Formula	Symmetry	Method	Result
Ag3Pt5	Amm2	EAM (force field)	bulk modulus 217 GPa
Rh2Zn2Ge (rhodium zinc germanide)	P4/mbm	r2SCAN	volume-normalised absorption cross-section of a small spherical particle in water over 400–700 nm 18 μm²/μm³; volume-normalised absorption cross-section of a small spherical particle in water over 700–1350 nm 6.9 μm²/μm³